{"formula": "CNAS (Al3Ca3NbO14Si2)", "xc": "r2SCAN, harmonic, at constant volume", "harmonic heat capacity at 298 K by r2SCAN [J/(mol K)]": 393}
{"formula": "FeMnSnTi", "sg": "No. 216", "xc": "DFT (r2SCAN)", "energy above hull [meV/atom]": 27, "cohesive energy [eV/atom]": 4.14, "states at Fermi level [per eV per atom]": 0.43, "unenhanced Sommerfeld coefficient [mJ/(mol K²)]": 4.04, "density [g/cm³]": 7.37, "formation energy with spin-orbit coupling [eV/atom]": -0.179}
{"formula": "H6LaRh", "sg": "No. 166", "xc": "DFT (r2SCAN)", "entropy at 298.15 K [J/(mol K)]": 107.12}
{"formula": "PtSiTi", "sg": "No. 62", "xc": "PBEsol+DMFT", "electronic heat capacity coefficient γ [mJ/(mol K²)]": 1.305}
{"formula": "Ba2O6SeSr", "sg": "No. 225", "xc": "DFT-PBEsol", "mean linear thermal expansion coefficient at 300 K [10⁻⁶/K]": 11.81, "mean Grüneisen parameter at 300 K": 1.799, "heat capacity at constant pressure at 300 K [J/(mol K)]": 204.8, "entropy at 298.15 K [J/(mol K)]": 249.1}
{"formula": "Nb3Te4Se2", "sg": "C2/m", "xc": "r2SCAN+rVV10, harmonic, at constant volume", "harmonic heat capacity at 298 K by r2SCAN [J/(mol K)]": 213.3}
{"formula": "Am2F8Rb", "sg": "No. 12", "xc": "DFT (r2SCAN)", "energy above hull [meV/atom]": 0.0, "cohesive energy [eV/atom]": 4.82, "states at Fermi level [per eV per atom]": 0.70, "unenhanced Sommerfeld coefficient [mJ/(mol K²)]": 18.0, "density [g/cm³]": 7.00, "formation energy with spin-orbit coupling [eV/atom]": -3.749}
{"formula": "alpha2-trititanium aluminide (Ti3Al)", "case": "+5.4% [1-100]/[0001] shear strain", "xc": "PBEsol+DMFT", "electronic heat capacity coefficient γ [mJ/(mol K²)]": 7.284}
{"formula": "Cr2Ir", "sg": "Cmcm", "case": "-3% biaxial strain in the (001) plane", "xc": "PBEsol+DMFT", "electronic heat capacity coefficient γ [mJ/(mol K²)]": 10.023}
{"formula": "Pd2SbSn", "sg": "No. 187", "xc": "DFT (r2SCAN)", "energy above hull [meV/atom]": 0.0, "cohesive energy [eV/atom]": 3.97, "states at Fermi level [per eV per atom]": 0.35, "unenhanced Sommerfeld coefficient [mJ/(mol K²)]": 3.32, "density [g/cm³]": 9.27, "formation energy with spin-orbit coupling [eV/atom]": -0.465}
{"formula": "Co2GeLaN", "sg": "No. 63", "xc": "DFT (r2SCAN)", "energy above hull [meV/atom]": 61, "cohesive energy [eV/atom]": 5.04, "states at Fermi level [per eV per atom]": 0.50, "unenhanced Sommerfeld coefficient [mJ/(mol K²)]": 5.90, "density [g/cm³]": 7.73}
{"formula": "Cr2Ta5", "sg": "No. 166", "xc": "PBEsol+DMFT", "electronic heat capacity coefficient γ [mJ/(mol K²)]": 19.894}
{"formula": "Ru2Se6Sr", "sg": "No. 162", "xc": "PBEsol+DMFT", "electronic heat capacity coefficient γ [mJ/(mol K²)]": 7.794}
{"formula": "Ga3Sc2Sn3", "sg": "No. 47", "xc": "DFT (r2SCAN)", "energy above hull [meV/atom]": 109, "cohesive energy [eV/atom]": 3.63, "states at Fermi level [per eV per atom]": 0.42, "unenhanced Sommerfeld coefficient [mJ/(mol K²)]": 8.00, "density [g/cm³]": 6.54, "formation energy with spin-orbit coupling [eV/atom]": -0.331}
{"formula": "NiRu2W", "sg": "No. 123", "case": "[001] axis strained uniaxially by -1%", "xc": "PBEsol+DMFT", "electronic heat capacity coefficient γ [mJ/(mol K²)]": 6.448}
{"formula": "La3O4Se3Sr", "sg": "No. 38", "xc": "DFT (r2SCAN)", "energy above hull [meV/atom]": 46, "cohesive energy [eV/atom]": 5.85, "states at Fermi level [per eV per atom]": 0.15, "unenhanced Sommerfeld coefficient [mJ/(mol K²)]": 3.7, "density [g/cm³]": 5.62}
{"formula": "CoAu2Zn8", "sg": "Immm", "xc": "DFT (r2SCAN)", "energy above hull [meV/atom]": 33, "cohesive energy [eV/atom]": 2.24, "states at Fermi level [per eV per atom]": 0.25, "unenhanced Sommerfeld coefficient [mJ/(mol K²)]": 6.5, "density [g/cm³]": 10.08, "formation energy with spin-orbit coupling [eV/atom]": -0.128}
{"formula": "Mg2Pt9W", "sg": "No. 123", "xc": "DFT (r2SCAN)", "energy above hull [meV/atom]": 0.0, "cohesive energy [eV/atom]": 5.74, "states at Fermi level [per eV per atom]": 0.60, "unenhanced Sommerfeld coefficient [mJ/(mol K²)]": 16.8, "density [g/cm³]": 18.11, "formation energy with spin-orbit coupling [eV/atom]": -0.508}
{"formula": "In2NiY", "sg": "No. 63", "xc": "DFT (r2SCAN)", "vibrational entropy (50 K) [J/(mol K)]": 18.0, "vibrational entropy (100 K) [J/(mol K)]": 58.0, "vibrational entropy (200 K) [J/(mol K)]": 116.8, "vibrational entropy (298 K) [J/(mol K)]": 154.4, "vibrational entropy (600 K) [J/(mol K)]": 222.8, "vibrational entropy (1000 K) [J/(mol K)]": 273.6}
{"formula": "ditantalum carbide (Ta2C)", "sg": "No. 58", "xc": "DFT (r2SCAN)", "energy above hull [meV/atom]": 44, "cohesive energy [eV/atom]": 8.50, "states at Fermi level [per eV per atom]": 0.23, "unenhanced Sommerfeld coefficient [mJ/(mol K²)]": 1.59, "density [g/cm³]": 15.02, "formation energy with spin-orbit coupling [eV/atom]": -0.667, "experimental value": "Ta2C (hexagonal): cohesive energy = 8.58 eV per atom (atomization energy from thermochemical data at 298 K), density = 14.9 g/cm³ (theoretical density); Ta2C (hexagonal, P-3m1): formation enthalpy = -213.4 kJ/mol (298 K)"}
{"formula": "ilmenite-type calcium tin oxide (CaSnO3)", "xc": "r2SCAN, quasi-harmonic to first order, at constant pressure, with the electrons' part, if any", "heat capacity at constant pressure at 300 K by r2SCAN [J/(mol K)]": 98.5}
{"formula": "amorphous In62Sn24W14 oxide", "xc": "r2SCAN+rVV10", "remark": "a learned potential made the glass", "vibrational entropy at 300 K [k_B per atom]": 2.59, "zero-point energy [meV/atom]": 65.1}
{"formula": "Al2CoRh", "sg": "No. 225", "xc": "DFT-PBEsol", "lowest optical phonon at the zone centre (negative if imaginary) [cm⁻¹]": 220.1, "mean linear thermal expansion coefficient at 300 K [10⁻⁶/K]": 8.972, "mean Grüneisen parameter at 300 K": 1.820, "heat capacity at constant pressure at 300 K [J/(mol K)]": 89.72, "entropy at 298.15 K [J/(mol K)]": 94.12}
{"formula": "YCuZn", "sg": "Pnma", "xc": "DFT (r2SCAN)", "energy above hull [meV/atom]": 1, "cohesive energy [eV/atom]": 3.51, "states at Fermi level [per eV per atom]": 0.63, "unenhanced Sommerfeld coefficient [mJ/(mol K²)]": 4.47, "density [g/cm³]": 6.50}
{"formula": "strontium nitride hydride (Sr2NH)", "sg": "No. 166", "xc": "DFT (r2SCAN)", "isochoric heat capacity (50 K) [J/(mol K)]": 20.4, "isochoric heat capacity (100 K) [J/(mol K)]": 44.0, "isochoric heat capacity (200 K) [J/(mol K)]": 68.4, "isochoric heat capacity (298 K) [J/(mol K)]": 80.8, "isochoric heat capacity (600 K) [J/(mol K)]": 94.0, "isochoric heat capacity (1000 K) [J/(mol K)]": 97.6}
{"formula": "Ge2Ni3", "sg": "No. 187", "xc": "r2SCAN, harmonic, at constant volume", "harmonic heat capacity at 298 K by r2SCAN [J/(mol K)]": 116.0}
{"formula": "Co4Nb2O9", "sg": "No. 165", "xc": "r2SCAN+U", "vibrational entropy (50 K) [J/(mol K)]": 15, "vibrational entropy (100 K) [J/(mol K)]": 69, "vibrational entropy (200 K) [J/(mol K)]": 194, "vibrational entropy (298 K) [J/(mol K)]": 300, "vibrational entropy (600 K) [J/(mol K)]": 528, "vibrational entropy (1000 K) [J/(mol K)]": 711}
{"formula": "CaNi2Si", "sg": "No. 194", "xc": "DFT (r2SCAN)", "isochoric heat capacity (50 K) [J/(mol K)]": 20.4, "isochoric heat capacity (100 K) [J/(mol K)]": 54.0, "isochoric heat capacity (200 K) [J/(mol K)]": 82.0, "isochoric heat capacity (298 K) [J/(mol K)]": 90.8, "isochoric heat capacity (600 K) [J/(mol K)]": 97.2, "isochoric heat capacity (1000 K) [J/(mol K)]": 98.8}
{"formula": "AgTe5", "sg": "No. 8", "xc": "r2SCAN+rVV10", "energy above hull [meV/atom]": 114, "cohesive energy [eV/atom]": 2.52, "states at Fermi level [per eV per atom]": 0.38, "unenhanced Sommerfeld coefficient [mJ/(mol K²)]": 5.40, "density [g/cm³]": 6.04, "formation energy with spin-orbit coupling [eV/atom]": 0.093}
{"formula": "In3RuSc6", "sg": "No. 11", "xc": "DFT (r2SCAN)", "energy above hull [meV/atom]": 53, "cohesive energy [eV/atom]": 4.26, "states at Fermi level [per eV per atom]": 0.51, "unenhanced Sommerfeld coefficient [mJ/(mol K²)]": 12.1, "density [g/cm³]": 5.51}
{"formula": "B6Ni21Zn2", "sg": "No. 225", "xc": "DFT (r2SCAN)", "energy above hull [meV/atom]": 0.0, "cohesive energy [eV/atom]": 5.00, "states at Fermi level [per eV per atom]": 0.57, "unenhanced Sommerfeld coefficient [mJ/(mol K²)]": 38.6, "density [g/cm³]": 8.51}
{"formula": "Hf5Si4", "sg": "P41212", "xc": "r2SCAN, quasi-harmonic to first order, at constant pressure, with the electrons' part, if any", "heat capacity at constant pressure at 300 K by r2SCAN [J/(mol K)]": 207.9}